{"formula": "Ca4La4IrPd31Al8", "sg": "No. 47", "xc": "DFT (r2SCAN)", "remark": "the magnetic order is undecided", "total spin moment [μB per formula unit]": 0.00}
{"formula": "Fe5Ga3Si2", "sg": "No. 63", "xc": "DFT (r2SCAN)", "total spin moment [μB per formula unit]": 0.00}
{"formula": "EuS2", "sg": "Immm", "xc": "hybrid DFT (HSE06)", "remark": "another spin order may be lower", "total spin moment [μB per formula unit]": 6.0}
{"formula": "GdLaO3", "sg": "No. 156", "xc": "DFT (PBEsol)", "remark": "other calculations of this phase find no net moment", "total spin moment [μB per formula unit]": 7.0}
{"formula": "Ba3EuI8", "sg": "I4/mmm", "xc": "r2SCAN+rVV10", "total spin moment [μB per formula unit]": 7.00}
{"formula": "CrVS4", "sg": "No. 187", "xc": "rev-vdW-DF2", "total spin moment [μB per formula unit]": 0.53}
{"formula": "hafnium molybdate", "sg": "No. 126", "xc": "DFT (r2SCAN)", "total spin moment [μB per formula unit]": 0.00}
{"formula": "Tl4Ca3O9", "sg": "No. 12", "xc": "r2SCAN+rVV10", "total spin moment [μB per formula unit]": 0.00}
{"formula": "MnBe5Te6", "sg": "No. 8", "xc": "hybrid DFT (HSE06)", "remark": "another spin order may be lower", "total spin moment [μB per formula unit]": 5.00}
{"formula": "TlMn3AlO8", "sg": "No. 8", "xc": "r2SCAN+rVV10", "total spin moment [μB per formula unit]": 0.00}
{"formula": "Mn2ZnC", "sg": "No. 129", "xc": "DFT (r2SCAN)", "total spin moment [μB per formula unit]": 0.00}
{"formula": "NaBaSr4GeSe5", "sg": "Amm2", "xc": "DFT (r2SCAN)", "total spin moment [μB per formula unit]": 0.00}
{"formula": "VO2", "sg": "Fm-3m", "xc": "LDA+U", "remark": "another spin order may be lower", "total spin moment [μB per formula unit]": 1.01}
{"formula": "Ca6Sn3S10", "sg": "No. 119", "xc": "DFT (r2SCAN)", "total spin moment [μB per formula unit]": 0.00}
{"formula": "Y3Ga4", "sg": "No. 71", "xc": "DFT (PBE)", "total spin moment [μB per formula unit]": 0.00}
{"formula": "Li2Ni3TiO8", "sg": "No. 19", "xc": "r2SCAN+U", "remark": "the magnetic order is undecided", "total spin moment [μB per formula unit]": 2.00}